First-principles data

When Sr2GdPaO6 (space group Fm-3m) is calculated with HSE06 hybrid DFT, the calculated lowest direct bandgap is 4.47 eV and the calculated band gap with SOC is 4.11 eV.